DFT results

With SevenNet-0 (machine-learned potential), we obtain for BeCu2SiSe4 [Pmm2] a cell volume V (8 atoms) of 161.4 Å³.

With r²SCAN, we obtain for YF3 [P63/mmc] a cell volume V (Z = 2) of 92.32 Å³.

Calculations on CuTiCl6 [P-1] with r²SCAN+U+rVV10 yield a cell volume V of 369.8 Å³ and a number of atoms in the cell of 16.

Calculations on ZrSi2N4 [Imma] with GFN1-xTB (tight binding) yield a cell volume V (Z = 4) of 282.6 Å³ and a volume per atom of 10.09 Å³.

With r²SCAN, we obtain for Y3Pd2Al4 [C2/m] a cell volume V (Z = 2) of 373.5 Å³.

With OFR2, we obtain for WMoSn [I4/mmm] a cell volume V of 221.6 Å³ and a number of formula units Z of 4.

With GGA-PBE, we obtain for UIr2Zn3 [P6/mmm] a cell volume V of 100.3 Å³, a number of formula units Z of 1 and a volume per atom of 16.72 Å³.

With GGA-PBEsol, we obtain for TiVO4 [P212121] a cell volume V of 246.4 Å³ and a number of formula units Z of 4.

Calculations on lithium metaborate (LiBO2) [C222] with r²SCAN yield a cell volume V of 168.7 Å³ and a number of formula units Z of 6.

Calculations on Ca4Ti3O10 [I4/mmm] with N12 yield a cell volume V (34 atoms) of 394.5 Å³.

Calculations on CdGa2SiAs4 [I-42m] with PBEsol0 yield a cell volume V of 363.2 Å³, a number of atoms in the cell of 16 and a volume per atom of 22.70 Å³.

With DFT-LDA, we obtain for PbB2HfSe6 [R-3] a cell volume V (hexagonal axes, 30 atoms) of 715.8 Å³.

With HSEsol, we obtain for WRu6Si5 [Cmmm] a cell volume V (Z = 2) of 301.5 Å³ and a volume per atom of 12.56 Å³.

Calculations on Li6Ag2B [Fm-3m] with BEEF-vdW yield a cell volume V (Z = 4) of 575.3 Å³.

Calculations on zinc-blende gallium(III) phosphide with GGA-PBE yield a cell volume V of 166.9 Å³ and a number of atoms in the cell of 8.

With PBE+D3(BJ), we obtain for Sb4STe5 [Pm] a cell volume V of 303.1 Å³ and a number of formula units Z of 1.

Calculations on LiScNi2Sb2 [P-4m2] with r²SCAN+rVV10 yield a cell volume V of 107.5 Å³, a number of formula units Z of 1 and a volume per atom of 17.92 Å³.

Calculations on MgTeMoO6 [P2_12_12] with r²SCAN+rVV10 yield a cell volume V (Z = 2) of 231.5 Å³ and a volume per atom of 12.86 Å³.

Calculations on Sc2Pt2Zn [C2/m] with GGA-PBEsol yield a cell volume V of 176.6 Å³ and a number of formula units Z of 2.

Calculations on MgNiN [P-6m2] with GGA-PBEsol yield a cell volume V (3 atoms) of 40.62 Å³ and a volume per atom of 13.54 Å³.

Calculations on Cu3In3Sn2 [P4mm] with r²SCAN yield a cell volume V of 159.7 Å³ and a number of atoms in the cell of 8.

With GGA-PBEsol, we obtain for ScGa2AlO6 [R3] a cell volume V (hexagonal axes, 30 atoms) of 297.4 Å³ and a volume per atom of 9.914 Å³.

With r²SCANh, we obtain for HfMoSb4 [Cm] a cell volume V of 274.6 Å³, a number of atoms in the cell of 12 and a volume per atom of 22.88 Å³.

Calculations on cubic PbZrO3 [Pm-3m] with PW91 yield a cell volume V (Z = 1) of 73.04 Å³.

Calculations on VCr [Pm-3m] with PET-OMAD-S (machine-learned potential) yield a cell volume V of 23.77 Å³, a number of formula units Z of 1 and a volume per atom of 11.88 Å³.

With r²SCAN, we obtain for Sr4IrO6 [R-3c] a cell volume V (hexagonal axes) of 977.5 Å³ and a number of atoms in the cell of 66.

With SevenNet-0 (machine-learned potential), we obtain for Zr2N2Se [P63/mmc] a cell volume V (10 atoms) of 156.3 Å³.

With BEEF-vdW, we obtain for Hf2CH [P3m1] a cell volume V of 50.72 Å³ and a number of formula units Z of 1.

With HSE, we obtain for Hg2Zn3Te5 [Cm] a cell volume V of 627.2 Å³ and a number of formula units Z of 2.

Calculations on La2CoIr4P3 [P-4m2] with r²SCAN yield a cell volume V of 169.8 Å³ and a number of formula units Z of 1.

With r²SCAN, we obtain for GaAl2BAs4 [Cm] a cell volume V of 327.5 Å³ and a number of formula units Z of 2.

With AM05, we obtain for Pb5Sn3 [R3m] a cell volume V (hexagonal axes) of 959.7 Å³, a number of formula units Z of 3 and a volume per atom of 39.99 Å³.